Crystal; Space group; System; Method; Remark; Result
orthorhombic Mn₃CdO₄; Pmmm; -; PBEsol+SOC; not the ground state; calculated bandgap 0.00 eV
triclinic Bi₂MnCrO₆; P1; (110) face, top layer O, then O, O and 2 Bi, from the bulk band edges; r2SCAN+U; -; surface ionization energy 4.50 eV
titanite-type CaGe₂O₅; C2/c; lanthanum incorporated on the calcium sublattice, in the growth that favours it most; r2SCAN with HSE06 band edges; -; midgap formation energy -0.44 eV
trigonal CsKPbF₆; P3m1; -1% biaxial strain in the (0001) plane; HSE06; -; calculated bandgap 5.67 eV
monoclinic ordered SrHf₀.₅Ti₀.₅O₃; C2/m; neutral hafnium antisite on the strontium site, 30-atom cell, from the pure elements; r²SCAN; -; defect formation energy 2.50 eV
Ca4AsSbO; I4mm; -; PBEsol; -; θ_D^el 361.1 K
orthorhombic Pt₃Au; Cmmm; -; PBEsol; -; formation energy 0.04 eV/atom
orthorhombic Ca₂Pt₅Ge₃; Ibam; -; r²SCAN; -; volume per atom 18.8 Å3/atom